At the MEAM (force field) level, trigonal MnFeNi intermetallic (space group P3m1, #156) shows a volume of the conventional unit cell of 35.24 Å³ and a number of atoms in the cell of 3.
According to PBEsol, trigonal lanthanum yttrium oxide (La3YO6) (space group P3m1, #156) has a volume of the conventional unit cell of 152.8 Å³ and a number of atoms in the cell of 10.
At the PBE level, Ga4Si7Se4 (space group C2) shows a volume of the conventional unit cell (30 atoms) of 691.2 Å³ and a volume per atom of 23.04 Å³.
According to PBEsol, monoclinic FeNiP2Br2 (space group Pm, #6) has a volume of the conventional unit cell (6 atoms) of 100.2 Å³ and a volume per atom of 16.70 Å³.
At the EAM (force field) level, Zr3TiPt4Pd8 (space group I4/mmm) shows a volume of the conventional unit cell (32 atoms) of 537.6 Å³.
At the PBEsol level, rhombohedral Li3MoO3Br3 (space group R3, #146) shows a volume of the conventional unit cell (hexagonal axes, Z = 3) of 503.1 Å³.
According to MACE-MPA-0 (machine-learned potential), Sr4Sb4BiP3 (space group I4mm) has a volume of the conventional unit cell of 754.3 Å³ and a number of atoms in the cell of 24.
According to r2SCAN, orthorhombic zirconium platinum germanide (ZrPtGe2) (space group Pmn2_1, #31) has a volume of the conventional unit cell of 143.8 Å³ and a number of atoms in the cell of 8.
At the r2SCAN level, cubic iron nickel boride (Fe3Ni20B6) (space group Fm-3m, #225) shows a volume of the conventional unit cell of 1116 Å³, a number of formula units Z of 4 and a volume per atom of 9.620 Å³.
According to MACE-MPA-0 (machine-learned potential), trigonal BeHg2S2Se (space group P3m1, #156) has a volume of the conventional unit cell (Z = 1) of 139.6 Å³ and a volume per atom of 23.27 Å³.
At the PBEsol level, cubic niobium tin oxide (NbSnO4) (space group P2_13, #198) shows a volume of the conventional unit cell of 346.7 Å³, a number of atoms in the cell of 24 and a volume per atom of 14.45 Å³.
According to r²SCAN+rVV10, tetragonal potassium hexabromopalladate (K2PdBr6) (space group I4/m, #87) has a volume of the conventional unit cell of 523.4 Å³ and a number of atoms in the cell of 18.
According to r2SCAN, tetragonal TiIr4Zn2Sn intermetallic (space group P4/mmm, #123) has a volume of the conventional unit cell (8 atoms) of 117.3 Å³.
At the r²SCAN+rVV10 level, triclinic TlH2TeBr8 (space group P-1, #2) shows a volume of the conventional unit cell (Z = 1) of 360.7 Å³ and a volume per atom of 30.06 Å³.
At the r2SCAN level, monoclinic cobalt diantimonide (space group P2_1/c, #14) shows a volume of the conventional unit cell (Z = 4) of 241.0 Å³.
According to PBEsol, trigonal yttrium tin telluride (YSn4Te2) (space group P-3m1, #164) has a volume of the conventional unit cell of 496.9 Å³, a number of formula units Z of 2 and a volume per atom of 35.49 Å³.
According to LDA, tetragonal barium copper germanide (BaCuGe3) (space group I4mm, #107) has a volume of the conventional unit cell of 200.6 Å³ and a number of formula units Z of 2.
At the r2SCAN level, orthorhombic calcium cadmium oxide (CaCd3O4) (space group Imm2, #44) shows a volume of the conventional unit cell (16 atoms) of 248.5 Å³.
At the PET-OMat-S (machine-learned potential) level, zinc-blende gallium(III) antimonide shows a volume of the conventional unit cell of 240.1 Å³, a number of atoms in the cell of 8 and a volume per atom of 30.01 Å³.
According to r2SCAN, monoclinic Rb5ZnGeBr3 (space group C2/c, #15) has a volume of the conventional unit cell of 3188 Å³, a number of atoms in the cell of 80 and a volume per atom of 39.85 Å³.
At the PBEsol level, rhombohedral barium cobalt germanide (Ba2CoGe) (space group R3m, #160) shows a volume of the conventional unit cell (hexagonal axes, Z = 3) of 398.1 Å³ and a volume per atom of 33.17 Å³.
According to r2SCAN, cubic titanium chromium carbide (Ti12Cr12C5) (space group F-43m, #216) has a volume of the conventional unit cell of 1559 Å³ and a number of atoms in the cell of 116.
At the PBEsol level, orthorhombic tantalum niobium phosphide (TaNbP2) (space group Pmm2, #25) shows a volume of the conventional unit cell of 124.2 Å³, a number of formula units Z of 2 and a volume per atom of 15.52 Å³.
According to GFN1-xTB (tight binding), β-tin Si (space group I41/amd) has a volume of the conventional unit cell (4 atoms) of 67.34 Å³.
According to r2SCAN, rhombohedral ordered Ge0.125Si0.875C (space group R3m, #160) has a volume of the conventional unit cell (hexagonal axes, 48 atoms) of 505.2 Å³ and a volume per atom of 10.53 Å³.
According to r2SCAN, hexagonal ordered InTe0.5Se0.5 (space group P-6m2, #187) has a volume of the conventional unit cell of 271.9 Å³ and a number of atoms in the cell of 8.
At the r²SCAN+rVV10 level, monoclinic NaCdSbTe3 (space group P2_1/m, #11) shows a volume of the conventional unit cell of 388.4 Å³ and a number of formula units Z of 2.
According to r2SCAN, orthorhombic lanthanum rhodium germanide (La4Rh3Ge) (space group Pmm2, #25) has a volume of the conventional unit cell of 196.2 Å³ and a number of atoms in the cell of 8.
According to r2SCAN, trigonal Y2Rh3PtIn2 intermetallic (space group P3m1, #156) has a volume of the conventional unit cell of 156.3 Å³, a number of formula units Z of 1 and a volume per atom of 19.54 Å³.
At the PBEsol level, ScGe2 (space group C2/m) shows a volume of the conventional unit cell of 233.0 Å³ and a number of formula units Z of 4.
At the mBEEF level, Hg4ZnS4Se (space group R3m) shows a volume of the conventional unit cell (hexagonal axes, 30 atoms) of 767.3 Å³.
At the r2SCAN level, monoclinic cobalt nickel phosphide (Co3NiP4) (space group Pm, #6) shows a volume of the conventional unit cell (Z = 1) of 91.84 Å³.